{"formula": "orthorhombic strontium niobium oxynitride", "sg": "Ima2", "case": "p-type conduction", "xc": "r²SCAN + SOC", "max. power factor/τ (T = 300 K) [×10¹⁰ W/(m K² s)]": 24, "max. power factor/τ (T = 600 K) [×10¹⁰ W/(m K² s)]": 46, "max. power factor/τ (T = 900 K) [×10¹⁰ W/(m K² s)]": 60}
{"formula": "BaNiO3-type barium zirconium selenide", "case": "electrons as charge carriers", "xc": "HSE06 + SOC", "max. power factor/τ (T = 300 K) [×10¹⁰ W/(m K² s)]": 5.4, "max. power factor/τ (T = 600 K) [×10¹⁰ W/(m K² s)]": 15, "max. power factor/τ (T = 900 K) [×10¹⁰ W/(m K² s)]": 26}
{"formula": "Si", "sg": "Ia-3", "case": "electrons", "xc": "r²SCAN + SOC", "remark": "The undoped crystal's own electrons and holes change the coefficient by 10 μV/K or more up to 10²⁰ per cm³ at 300 K, up to 10²⁰ at 600 K and up to 10²⁰ at 900 K, and the second set's often at heavier doping and lower temperature too. Those values hang on the overlap, and on giving electrons and holes the same relaxation time. r2SCAN can close a real gap. HSE06 gives these bands no gap", "max. power factor/τ (T = 300 K) [×10¹⁰ W/(m K² s)]": 33, "max. power factor/τ (T = 600 K) [×10¹⁰ W/(m K² s)]": 75, "max. power factor/τ (T = 900 K) [×10¹⁰ W/(m K² s)]": 100}
{"formula": "trigonal F₆Mg₂Sn", "sg": "P-31m", "case": "electrons as charge carriers", "xc": "HSE06 + SOC", "max. power factor/τ (T = 300 K) [×10¹⁰ W/(m K² s)]": 14, "max. power factor/τ (T = 600 K) [×10¹⁰ W/(m K² s)]": 35, "max. power factor/τ (T = 900 K) [×10¹⁰ W/(m K² s)]": 49}
{"formula": "monoclinic KLiPO₃F·H₂O", "sg": "P2₁/c", "case": "electrons as charge carriers", "xc": "HSE06 + SOC", "max. power factor/τ (T = 300 K) [×10¹⁰ W/(m K² s)]": 3.0, "max. power factor/τ (T = 600 K) [×10¹⁰ W/(m K² s)]": 8.7, "max. power factor/τ (T = 900 K) [×10¹⁰ W/(m K² s)]": 15}
{"formula": "rhombohedral CdKN₃O₆", "sg": "R3", "case": "electrons as charge carriers", "xc": "r²SCAN + SOC", "remark": "The electrons are so heavy that they may hop rather than move in bands, which the calculation assumes", "max. power factor/τ (T = 300 K) [×10¹⁰ W/(m K² s)]": 4.4, "max. power factor/τ (T = 600 K) [×10¹⁰ W/(m K² s)]": 3.5, "max. power factor/τ (T = 900 K) [×10¹⁰ W/(m K² s)]": 2.9}
{"formula": "tetragonal sodium tetrathiophosphate", "case": "p-type conduction", "xc": "HSE06 + SOC", "max. power factor/τ (T = 300 K) [×10¹⁰ W/(m K² s)]": 13, "max. power factor/τ (T = 600 K) [×10¹⁰ W/(m K² s)]": 35, "max. power factor/τ (T = 900 K) [×10¹⁰ W/(m K² s)]": 48}
{"formula": "trigonal ordered MgTe₀.₅Se₀.₅", "sg": "P3m1", "case": "p-type conduction", "xc": "HSE06 + SOC", "max. power factor/τ (T = 300 K) [×10¹⁰ W/(m K² s)]": 6.3, "max. power factor/τ (T = 600 K) [×10¹⁰ W/(m K² s)]": 12, "max. power factor/τ (T = 900 K) [×10¹⁰ W/(m K² s)]": 18}
{"formula": "orthorhombic ordered Hg₀.₂₅Cd₀.₇₅O", "sg": "Pmn2₁", "case": "p-type conduction", "xc": "r²SCAN + SOC", "remark": "The undoped crystal's own electrons and holes change the coefficient by 10 μV/K or more up to 10²⁰ per cm³ at 300 K, up to 10²⁰ at 600 K and up to 10²¹ at 900 K, and the second set's often at heavier doping and lower temperature too. Those values, of which some even have their sign reversed, hang on the gap, and on giving electrons and holes the same relaxation time. r2SCAN usually makes a gap too narrow. HSE06 gives these bands a gap of 0.56 eV", "max. power factor/τ (T = 300 K) [×10¹⁰ W/(m K² s)]": 9.6, "max. power factor/τ (T = 600 K) [×10¹⁰ W/(m K² s)]": 25, "max. power factor/τ (T = 900 K) [×10¹⁰ W/(m K² s)]": 32}
{"formula": "monoclinic As₄HfPd₄Zr₂", "sg": "Pm", "case": "p-type conduction", "xc": "r²SCAN + SOC", "remark": "The undoped crystal's own electrons and holes change the coefficient by 10 μV/K or more up to 10²⁰ per cm³ at 300 K, up to 10²¹ at 600 K and up to 10²¹ at 900 K, and the second set's often at heavier doping and lower temperature too. Those values, of which some even have their sign reversed, hang on the overlap, and on giving electrons and holes the same relaxation time. r2SCAN can close a real gap. HSE06 gives these bands no gap", "max. power factor/τ (T = 300 K) [×10¹⁰ W/(m K² s)]": 3.7, "max. power factor/τ (T = 600 K) [×10¹⁰ W/(m K² s)]": 5.4, "max. power factor/τ (T = 900 K) [×10¹⁰ W/(m K² s)]": 5.9}
{"formula": "monoclinic As₄Ba₂CaIn₂", "sg": "C2/m", "case": "p-type conduction", "xc": "HSE06 + SOC", "max. power factor/τ (T = 300 K) [×10¹⁰ W/(m K² s)]": 15, "max. power factor/τ (T = 600 K) [×10¹⁰ W/(m K² s)]": 30, "max. power factor/τ (T = 900 K) [×10¹⁰ W/(m K² s)]": 44}
{"formula": "GaGeS", "sg": "R-3m", "case": "holes", "xc": "r²SCAN + SOC", "remark": "The undoped crystal's own electrons and holes change the coefficient by 10 μV/K or more up to 10¹⁸ per cm³ at 600 K and up to 10¹⁹ at 900 K, and the second set's often at heavier doping and lower temperature too. Those values, of which some even have their sign reversed, hang on the gap, and on giving electrons and holes the same relaxation time. r2SCAN usually makes a gap too narrow. HSE06 gives these bands a gap of 0.67 eV", "peak τ-scaled power factor σS²/τ at 300 K under the constraint abs(S) ≥ 100 μV K⁻¹ [×10¹⁰ W/(m K² s)]": 4.1, "peak τ-scaled power factor σS²/τ at 600 K under the constraint abs(S) ≥ 100 μV K⁻¹ [×10¹⁰ W/(m K² s)]": 13}